Calculated properties

With r2SCAN, we obtain for orthorhombic Pb4Zr2Sb2O13 [Imm2] a unit cell volume of 611.1 Å³, a number of formula units Z of 2 and a volume per atom of 14.55 Å³. Calculations on monoclinic silver plumbite [C2/c] with r2SCAN yield a unit cell volume (Z = 4) of 353.6 Å³. With r2SCAN, we obtain for Mg3B2N4 [Pmm2] a unit cell volume (Z = 1) of 84.78 Å³. Calculations on rhombohedral CuCrC2O6 [R-3] with PBE+U yield a cell volume V (hexagonal axes) of 298.2 Å³, a number of atoms in the cell of 30 and a volume per atom of 9.940 Å³. With r2SCAN+rVV10, we obtain for orthorhombic rhenium dioxytrifluoride [Cmce] a cell volume V (Z = 16) of 1442 Å³ and a volume per atom of 15.02 Å³. Calculations on monoclinic InGaAsP [Cc] with r2SCAN+D3(BJ) yield a unit-cell volume of 380.1 Å³, a number of formula units Z of 4 and a volume per atom of 23.75 Å³. Calculations on orthorhombic Ti3Mn3InSb [Amm2] with PET-OMat-S (machine-learned potential) yield a unit cell volume (Z = 2) of 265.0 Å³. Calculations on monoclinic ordered Y3Sc0.5In0.5N4 [C2/m] with SevenNet-l3i5+D3(BJ) (machine-learned potential) yield a unit-cell volume (32 atoms) of 444.3 Å³. Calculations on ScTiNi4 [F-43m] with r2SCAN yield a unit cell volume of 307.4 Å³ and a number of atoms in the cell of 24. Calculations on rhombohedral ordered Mg12InTe6.5Se6.5 [R3] with HSEsol yield a unit-cell volume (hexagonal axes) of 4619 Å³ and a number of atoms in the cell of 156. Calculations on ZnInPTe [R3m] with HISS yield a unit cell volume (hexagonal axes) of 320.8 Å³ and a number of atoms in the cell of 12. With rVV10, we obtain for rhombohedral ReAu2Cl6 [R-3] (remark: not the ground state) a volume of the unit cell (hexagonal axes) of 637.3 Å³, a number of formula units Z of 3 and a volume per atom of 23.60 Å³.